DFT results

At the optB86b-vdW level, BiTeSe4 [P2/m] shows a conventional cell volume (6 atoms) of 165.1 Å³.

At the r2SCAN+rVV10 level, beta-cuprous mercuric iodide shows a cell volume V of 449.1 Å³ and a number of atoms in the cell of 14.

According to PET-OMat-S (machine-learned potential), CuAlTe2 [I-42d] has a unit cell volume of 447.7 Å³, a number of atoms in the cell of 16 and a volume per atom of 27.98 Å³.

At the vdW-DF-C09 level, TaNbP$_{2}$ [P3m1] shows a unit cell volume of 75.55 Å³ and a number of formula units Z of 1.

At the r2SCAN level, U$_{2}$W [I4/mmm] shows a cell volume (6 atoms) of 113.3 Å³.

At the PBEsol level, Cu$_{4}$P$_{6}$N$_{12}$O [I$\bar{4}$3m] shows a cell volume V of 511.5 Å³ and a number of formula units Z of 2.

According to r2SCAN, SnGeC [Cmmm] has a unit-cell volume of 3565 Å³, a number of atoms in the cell of 156 and a volume per atom of 22.85 Å³.

According to PET-MAD-S 1.6+D3(BJ) (machine-learned potential), YScN$_{2}$ [C2/m] has a unit cell volume of 206.5 Å³ and a number of formula units Z of 4.

At the PET-MAD-S 1.6 (machine-learned potential) level, PtCu [P$\bar{6}$m2] shows a cell volume (Z = 1) of 27.38 Å³ and a volume per atom of 13.69 Å³.

At the r2SCAN level, YSc$_{5}$In$_{2}$ [Pbam] shows a volume of the conventional unit cell (Z = 2) of 386.7 Å³.

According to MACE-MPA-0 (machine-learned potential), Ta$_{3}$TiW$_{2}$C$_{3}$ [P3m1] has a cell volume of 118.7 Å³ and a number of atoms in the cell of 9.

At the LDA level, Pb2STe [R-3m] shows a unit cell volume (hexagonal axes, 12 atoms) of 336.8 Å³.

According to r2SCAN, Li$_{4}$CrMn$_{2}$P$_{3}$ [P2$_{1}$/m] has a cell volume of 301.8 Å³ and a number of atoms in the cell of 20.

At the PET-MAD-S 1.6 (machine-learned potential) level, ScTiCN [R3m] shows a unit cell volume (hexagonal axes, Z = 3) of 130.1 Å³.

At the r2SCAN+U level, Mg$_{12}$Cd$_{2}$Zn$_{4}$Ni$_{3}$O$_{21}$ [Cm] shows a volume of the conventional unit cell of 815.6 Å³ and a number of atoms in the cell of 84.

At the LDA level, SrCa$_{3}$Mg$_{6}$Ga$_{2}$ [R3m] shows a cell volume (hexagonal axes) of 888.2 Å³ and a number of atoms in the cell of 36.

According to r2SCAN, PbTaSe$_{2}$ [P$\bar{6}$m2] has a unit cell volume (Z = 1) of 98.24 Å³.

According to r2SCAN, Sc$_{9}$ZrIn$_{2}$ [P4/mmm] has a unit-cell volume (12 atoms) of 283.0 Å³.

According to rev-vdW-DF2, La$_{2}$O$_{2}$BrI [P4mm] has a unit cell volume of 142.2 Å³ and a number of formula units Z of 1.

According to optB86b-vdW, NbBO4 [I41/amd] has a unit cell volume (24 atoms) of 214.8 Å³ and a volume per atom of 8.950 Å³.

According to PBEsol, Hf5NbB4 [P4/m] has a unit-cell volume of 138.8 Å³ and a number of atoms in the cell of 10.

According to r2SCAN, CdAsP [C2] has a conventional cell volume (Z = 4) of 258.1 Å³.

According to HSE06, Y$_{2}$CoRh$_{2}$Ge [C2/m] has a conventional cell volume (Z = 2) of 202.4 Å³.

At the PBEsol level, hexagonal chromium disilicide shows a cell volume (9 atoms) of 104.3 Å³.

According to r2SCAN+rVV10, Rh$_{2}$RuTe$_{6}$ [C2/m] has a unit cell volume (Z = 2) of 424.8 Å³.

At the MACE-MPA-0 (machine-learned potential) level, LaYP$_{2}$ [R$\bar{3}$m] shows a unit cell volume (hexagonal axes, 12 atoms) of 301.4 Å³.

According to r2SCAN, BaMnIn$_{3}$ [Pm$\bar{3}$m] has a unit cell volume of 142.2 Å³ and a number of formula units Z of 1.

At the r2SCAN level, LiLa$_{2}$NiO$_{5}$ [Cmcm] shows a conventional cell volume (Z = 4) of 437.8 Å³.

At the MACE-MPA-0 (machine-learned potential) level, Al$_{6}$PAs$_{5}$ [R3] shows a volume of the conventional unit cell (hexagonal axes, Z = 3) of 830.0 Å³.

At the MACE-MPA-0 (machine-learned potential) level, RuAl4 [P-6m2] shows a unit-cell volume of 154.6 Å³ and a number of atoms in the cell of 10.

At the SevenNet-l3i5+D3(BJ) (machine-learned potential) level, γ-trisilicon tetranitride shows a conventional cell volume (56 atoms) of 464.3 Å³ and a volume per atom of 8.291 Å³.

At the r2SCAN+rVV10 level, Ag$_{2}$SiTeO$_{6}$ [R3] shows a cell volume (hexagonal axes) of 363.3 Å³ and a number of atoms in the cell of 30.